Calculated properties

[r²SCAN] Ba2AgSn6 [P-3m1, #164]: permittivity at 633 nm (ε1) = -4.1, permittivity at 633 nm (ε2) = 21